First-principles data

Compound & Space group & Theory & Computed energy gap including spin-orbit interaction [eV] \\
\hline
Cu6TaNbTe8 & P-4m2 & HSE06 & 1.50 \\
Ba2PtAu intermetallic & Amm2 & r²SCAN & 0.00 \\
cesium lithium gold antimonide CsLiAuSb & R3m & HSE06 & 0.00 \\
strontium manganese tin oxide Sr4MnSn3O12 & Im-3m & HSE06 & 3.23 \\
lanthanum iridium germanide La3Ir4Ge4 & Immm & r²SCAN & 0.00 \\
ZrCuGeSb & P4/nmm & r²SCAN & 0.00 \\
Ba8As4Br3Cl & R-3m & HSE06 & 1.70 \\
barium nickel hafnium sulfide BaNiHfS3 & P21/m & r²SCAN & 0.00 \\
barium osmium hydride BaOsH9 & P63/mmc & HSE06 & 0.00 \\
strontium hafnium oxide SrHf15O31 & P1 & HSE06 & 4.80 \\
MnNi2Pt9 & P4/mmm & r²SCAN & 0.00 \\
thallium cerium yttrium sulfide Tl4CeY3S8 & R-3m & r2SCAN+rVV10 & 0.62 \\